| formula | space group | system | theory | result |
|---|---|---|---|---|
| Cu4Ni4Pd | I4/mmm | - | r2SCAN | E_above_hull 78 meV atom⁻¹; cohesive energy of the solid 4.22 eV atom⁻¹; density of states at the Fermi level 0.73 per eV per atom; band value of the electronic specific heat coefficient 15.48 mJ/(mol K²); mass per unit volume 9.60 g/cm³ |
| Cr3Si | Fm-3m | - | PBEsol+DMFT | Sommerfeld coefficient γ 16.548 mJ/(mol K²) |
| CdHgMg2Se4 | I-42m | - | r2SCAN+rVV10, harmonic | upper edge divided by lower edge of the lowest-frequency gap in the r2SCAN phonon spectrum (set to 1 without a gap) 1.36; r2SCAN ZPE 28.4 meV atom⁻¹; phonon entropy at 298 K calculated with r2SCAN 315.2 J/(mol K) |
| CaFe2PSi | I4mm | - | r2SCAN | E_above_hull 97 meV atom⁻¹; cohesive energy of the solid 4.47 eV atom⁻¹; density of states at the Fermi level 0.22 per eV per atom; band value of the electronic specific heat coefficient 2.55 mJ/(mol K²); mass per unit volume 4.56 g/cm³ |
| CaNiSb2 | P4/nmm | (1 0 0)-oriented surface, 4.3-Å-thick slab | PBEsol+DMFT | Sommerfeld coefficient γ 7.552 mJ/(mol K²) |
| La5Pd2Sn | I4/mcm | - | r2SCAN | E_above_hull 16 meV atom⁻¹; cohesive energy of the solid 4.58 eV atom⁻¹; density of states at the Fermi level 0.91 per eV per atom; band value of the electronic specific heat coefficient 17.28 mJ/(mol K²); mass per unit volume 7.11 g/cm³; ΔH_f (incl. SOC) -0.696 eV atom⁻¹ |
| La4Ni3Rh | Pmm2 | - | r2SCAN | E_above_hull 6 meV atom⁻¹; cohesive energy of the solid 4.79 eV atom⁻¹; density of states at the Fermi level 0.70 per eV per atom; band value of the electronic specific heat coefficient 13.28 mJ/(mol K²); mass per unit volume 7.54 g/cm³ |
| MnSbTe | P21/c | - | PBEsol+DMFT | Sommerfeld coefficient γ 27.789 mJ/(mol K²) |